formula & space group & case & theory & remark & result \\
\hline
Ni6In5Sn & R32 & +1.5% shear strain between [0001] and [1-100] & r²SCAN+rVV10 & - & density of states within about 0.4 eV of the Fermi level 0.497 states/eV per atom; energy relative to the unstrained cell 0.592 meV/atom; shear stress 0.752 GPa \\
AgMg2Li & Fm-3m & - & r²SCAN & - & mean Bader charge (Li) 0.83 e; mean Bader charge (Mg) 1.31 e; mean Bader charge (Ag) -3.46 e \\
ordered Mg0.25Hg0.25Zn0.25Cd0.25Te & Cm & - & PBEsol+D3 & - & volume 32.2 Å³/atom \\
VNbC & P3m1 & S_C defect (next to 6 V), 1 in every 12 substituted & GGA-PBEsol & - & substitution energy -0.09 eV \\
ZnCu2GeTe4 & I-4 & (2 1 3) face & r²SCAN+rVV10 & - & surface energy 0.57 J/m2 \\
MoCa2BaN4 & Pmn2_1 & - & r²SCAN & - & field gradient Vzz (Ba) 7.11 ×10²¹ V/m²; field gradient's asymmetry (Ba) 0.51; quadrupole coupling size (Ba) 40.6 MHz; highest NQR line (Ba) 21.2 MHz; field gradient Vzz (Ca) 1.90 ×10²¹ V/m²; field gradient's asymmetry (Ca) 0.61 \\
AuGaSiO5 & Cm & - & r²SCAN & - & formation energy -1.73 eV/atom \\
protactinium diphosphide (PaP2) & P4/nmm & W_Pa defect, 1 in every 8 substituted & r²SCAN & - & lattice constant a 3.812 Å; lattice constant c 7.824 Å; mean distance from the doped site to its 9 nearest neighbours 2.639 Å; change in volume per atom -3.143 % \\
Sn3Ca9N2 & P-3m1 & T = 600 K & r²SCAN & metallic, and in good metals electrons carry most of the heat; the lattice part leaves out scattering by electrons, so may be too high & lattice thermal conductivity within one 100 nm grain (a) 1.4 W/(m K); lattice thermal conductivity within one 100 nm grain (b) 1.4 W/(m K); lattice thermal conductivity within one 100 nm grain (c) 1.2 W/(m K) \\
AgCaP & Pnma & T = 300 K & r²SCAN & - & lattice thermal conductivity (a) 1.7 W/(m K); lattice thermal conductivity (b) 2.1 W/(m K); lattice thermal conductivity (c) 1.4 W/(m K) \\
BiRuSb & P2_1/c & - & r²SCAN shifted to the HSE06 gap & - & refractive index at long wavelengths 4.96; electronic permittivity 24.6; refractive index at 589 nm 5.16; birefringence at long wavelengths 1.271; birefringence at 589 nm 0.848; onset of direct absorption at 1 per μm 0.80 eV \\
MnRhSbO6 & P-31c & - & r²SCAN & - & mean spins with what they induce (Mn) 2.99 μB \\
IrPtAl2 & Cmme & - & LDA & - & density of states within about 0.4 eV of the Fermi level 0.410 states/eV per atom \\
D019 AlZr3 & - & - & r²SCAN+rVV10 & - & formation energy -0.31 eV/atom \\
Al3AgTi4 & I4/mmm & in the Sc4AgAl3 lattice & r²SCAN-L & - & density of states within about 0.2 eV of the Fermi level 1.137 states/eV per atom \\
Zn4IrCa & Pmma & - & r²SCAN & - & resistivity times mean free path along worst axis 31.8 ×10⁻¹⁶ Ω m² \\
Zn3SnSe3Te & P3m1 & - & r²SCAN+rVV10 & - & hole mass (harmonic mean over directions) 0.262 m_e \\
Co2Au2TeO6 & C2/m & +4.5% isotropic strain within the (010) plane & HSE06 & - & net magnetic moment 0.55 μB/atom \\
SnAu3Pd4 & I4/mmm & - & r²SCAN & - & unscreened plasma energy of free electrons 5.55 eV; least unscreened plasma energy over polarisations 5.30 eV; plasmonic quality −ε1/ε2 at 633 nm 0.35; sunlight absorbed by an opaque piece 35 %; daylight through a 10 nm film 28 %; width of hyperbolic range 0.00 eV \\
xenotime-type scandium orthoarsenate & - & - & r²SCAN & - & density 4.41 g/cm³; energy above competing phases -117 meV/atom; cohesive energy 5.51 eV/atom \\
ZrLu2O5 & Cmcm & - & r²SCAN & - & electron mass (along b) 0.47 m_e; electron mass (along c) 0.52 m_e; electron mass (along a) 0.54 m_e \\
Ni9Hf2Sc & P4/mmm & - & r²SCAN & - & nearest neighbours (Hf–Ni) 2.59 Å; nearest neighbours (Ni–Ni) 2.60 Å; nearest neighbours (Sc–Ni) 2.60 Å \\
Sc8RhPd2 & C2/m & - & r²SCAN & - & resistivity times mean free path along worst axis 41.0 ×10⁻¹⁶ Ω m² \\
MnBaSiSe4 & P2_1/m & - & r²SCAN+rVV10 & - & shear modulus 18.3 GPa; Young's modulus 46.9 GPa; Poisson ratio 0.28; density 4.82 g/cm³; hydrostatic bulk modulus 34.8 GPa; universal anisotropy index 0.87 \\